AgBaGdTe3 (Cmcm) / DFT-r2SCAN / unit cell volume (Z = 4): 795.8 Å³ / volume per atom: 33.16 Å³
BaNOY (P4/mmm, no. 123) / MACE-MPA-0 (machine-learned potential) / unit cell volume (Z = 1): 73.78 Å³ / volume per atom: 18.45 Å³
potarite (HgPd) (P4/mmm, no. 123) / MACE-MPA-0 (machine-learned potential) / unit cell volume (Z = 1): 36.07 Å³ / volume per atom: 18.04 Å³
Al6CuNi3 (P3m1, no. 156) / DFT-r2SCAN / unit cell volume (10 atoms): 137.3 Å³
AsC2Fe4Se (P-6m2, no. 187) / GAM (remark: doubtful: it relaxed to a cell whose proportions differ from the given one's by over 8%) / unit cell volume (8 atoms): 91.63 Å³
GeN8Si5 (F-43m, no. 216) / PET-OMat-S (machine-learned potential) / unit cell volume: 487.2 Å³ / number of formula units Z: 4
Al2Ga4N8SbSc (I-4m2, no. 119) / PET-OMAD-S (machine-learned potential) / unit cell volume: 393.2 Å³ / number of formula units Z: 2
Ba2S6TiV (P-3m1, no. 164) / MACE-MPA-0 (machine-learned potential) / unit cell volume (10 atoms): 229.1 Å³
CsIr(SO4)2 (C2/m) / DFT-HSE06 / unit cell volume: 370.3 Å³ / number of formula units Z: 2
NbS8Ta (P422, no. 89) / DFT-PBE / unit cell volume (10 atoms): 190.5 Å³
MnO7Sr3Ti (I4mm, no. 107) / r2SCAN+U / unit cell volume: 300.2 Å³ / number of atoms in the cell: 24 / volume per atom: 12.51 Å³
GdFeO3-type O3RuSr / PET-OMat-S (machine-learned potential) / unit cell volume: 248.8 Å³ / number of atoms in the cell: 20
Se3Y2 (R-3, no. 148) / DFT-r2SCAN / unit cell volume (hexagonal axes): 893.4 Å³ / number of formula units Z: 6 / volume per atom: 29.78 Å³
K5LiSb2 (R-3m, no. 166) / MACE-MPA-0 (machine-learned potential) / unit cell volume (hexagonal axes): 901.7 Å³ / number of formula units Z: 3
Cs2K2CdP2 (R-3m) / PET-MAD-S 1.6 (machine-learned potential) / unit cell volume (hexagonal axes, 21 atoms): 860.7 Å³
Er2O2Se (P-3m1, no. 164) / DFT-PBE / unit cell volume (Z = 1): 84.85 Å³
Ni3Sn4 (C2/m, no. 12) / DFT (LDA) / unit cell volume (14 atoms): 238.1 Å³
Br4MgZn (Cmmm, no. 65) / DFT (LDA) / unit cell volume: 292.4 Å³ / number of formula units Z: 2 / volume per atom: 24.37 Å³
Cd2Mg2SSe5Zn2 (C2, no. 5) / SevenNet-0 (machine-learned potential) / unit cell volume (24 atoms): 627.1 Å³ / volume per atom: 26.13 Å³
LiNa2Sb (Fm-3m, no. 225) / PET-OMat-S+D3(BJ) (machine-learned potential) / unit cell volume: 368.7 Å³ / number of formula units Z: 4
Ge2SSb2Se2Te2 (Cm, no. 8) / SevenNet-0 (machine-learned potential) / unit cell volume (18 atoms): 541.8 Å³
H3RuTa (Pm-3m, no. 221) / DFT-r2SCAN / unit cell volume (Z = 1): 40.55 Å³
AlBeHO5Si (P21/c, no. 14) / r2SCAN+D4 / unit cell volume (36 atoms): 309.2 Å³ / volume per atom: 8.590 Å³
Hf4S10Sn (C2/m, no. 12) / PET-OMAD-S+D3(BJ) (machine-learned potential) / unit cell volume: 615.5 Å³ / number of atoms in the cell: 30
WPt2Cu (P4/mmm) / TM / unit cell volume: 56.81 Å³ / number of formula units Z: 1
thortveitite-type Mn2O7P2 (C2/m, no. 12) / r2SCAN+U / unit cell volume (Z = 2): 253.7 Å³
Na3Ir3Se5S (Cm) / DFT-PBEsol / unit cell volume (24 atoms): 475.2 Å³ / volume per atom: 19.80 Å³
CoIrPdY4 (P2/m, no. 10) / GAM / unit cell volume: 324.7 Å³ / number of formula units Z: 2
TiNbAl2 (Pmn21) / DFT-r2SCAN / unit cell volume: 130.8 Å³ / number of atoms in the cell: 8
Cd2Pt (Cmcm, no. 63) / PET-OMAD-S (machine-learned potential) / unit cell volume: 210.9 Å³ / number of formula units Z: 4
As7SbTa4 (P1, no. 1) / DFT-PBEsol / unit cell volume: 218.9 Å³ / number of formula units Z: 1
AuI (P42/ncm, no. 138) / optB86b-vdW / unit cell volume: 255.6 Å³ / number of atoms in the cell: 8 / volume per atom: 31.95 Å³